{"formula": "Nb3W3PtAl", "sg": "R3, No. 146", "xc": "r2SCAN+rVV10", "remark": "doubtful: it includes the strain energy of another functional's geometry", "ΔEf [eV per atom]": -0.15}
{"formula": "K2AgPbF6", "sg": "P21/c, No. 14", "xc": "r2SCAN meta-GGA", "N(EF) with SOC [per eV per atom]": 0.18}
{"formula": "Cu2ZnSiTe4 (001) on a Pb2ZrTiO6 (110) [perovskite (100)] substrate", "xc": "r2SCAN+rVV10", "interface separation energy [J m-2]": 0.92, "shortest interfacial contact distance [angstrom]": 1.92, "interfacial dipole [eV]": 0.24}
{"formula": "SrZnV(PO4)2", "sg": "P-1, No. 2", "xc": "r2SCAN+U", "cell volume per atom [A^3/atom]": 12.1}